| compound | space group | theory | result |
|---|---|---|---|
| alpha-Y2Si2O7 | P-1 | r2SCAN | conventional cell volume (Z = 4) 525.8 Å³ |
| triclinic C12H11IO | P-1 | r²SCAN+rVV10 | conventional cell volume 507.0 Å³; number of atoms in the cell 50; volume per atom 10.14 Å³ |
| monoclinic RuMoAs2 | P2_1 | r²SCAN+rVV10 | conventional cell volume 124.0 Å³; number of atoms in the cell 8 |
| Cs4CuGaTe4 | P-42m | r²SCAN+rVV10 | conventional cell volume (10 atoms) 411.7 Å³ |
| tetragonal AuCs2H5 | I4mm | MS2 | conventional cell volume (16 atoms) 369.2 Å³ |
| Na2LaYF8 | I-4m2 | r2SCAN | conventional cell volume 336.5 Å³; number of formula units Z 2 |
| tetragonal AuRb2H5 | I4mm | r2SCAN | conventional cell volume 316.6 Å³; number of formula units Z 2; volume per atom 19.79 Å³ |
| cubic Sn3CaTe4 | Pm-3m | PBEsol | conventional cell volume (8 atoms) 248.6 Å³ |
| rhombohedral Sn4AuNi2 | R-3m | r2SCAN | conventional cell volume (hexagonal axes) 413.5 Å³; number of formula units Z 3 |
| orthorhombic LuLaSe3 | Cmcm | r²SCANh | conventional cell volume (Z = 4) 535.2 Å³ |
| monoclinic NaP3O8 | C2/m | PBEsol | conventional cell volume (24 atoms) 271.9 Å³ |
| cubic Mo2TiNb | F-43m | PET-OMAD-S (machine-learned potential) | conventional cell volume 252.3 Å³; number of atoms in the cell 16; volume per atom 15.77 Å³ |
| VTa2NbN4 | P3m1 | PBE | conventional cell volume 100.3 Å³; number of formula units Z 1 |
| trigonal GaAl2In9N12 | P31m | GFN1-xTB (tight binding) | conventional cell volume (Z = 1) 386.7 Å³ |
| In3AlN2As2 | C2 | PBEsol | conventional cell volume 308.8 Å³; number of atoms in the cell 16; volume per atom 19.30 Å³ |
| monoclinic Ag2MgSiS2Se2 | C2 | MS0 | conventional cell volume (16 atoms) 372.6 Å³; volume per atom 23.29 Å³ |